Calculated properties

According to HSE06, Ca$_{2}$BiIO$_{6}$ (R3) (remark: doubtful: two programs disagree under PBEsol) has a formation energy from the elements of -1.57 eV atom⁻¹. At the r²SCAN level, Cd4MnFe4Al6S20 (R-3m) shows a bulk modulus B$_{0}$ of 83 GPa.